With r2SCAN with hybrid band edges, we obtain for amorphous Hf0.7Mg0.3O1.7 on GaN (remark: a learned potential made the glass; this method failed a lab check: barrier for electrons) a conduction band offset (insulator relative to the semiconductor) of 1.87 eV.
With r2SCAN+rVV10 with HSE06 band edges, we obtain for MoSSe monolayer (S side down) on a HfN(100) electrode (remark: this method failed a lab check: a barrier's change between two contacts, against spectra) an n-type SBH of 0.371 eV and a p-type SBH of 1.58 eV.
With r2SCAN with HSE06 band edges, we obtain for a NiSi contact on Si(111), with segregated P (remark: this method failed its lab check) an n-type SBH of 0.44 eV and a p-type SBH of 0.68 eV.
Calculations on a ZrAl3 contact on ZnO(0001) with r2SCAN with HSE06 band edges (remark: this method failed its lab check) yield an n-type SBH of 0.07 eV and a p-type SBH of 2.43 eV.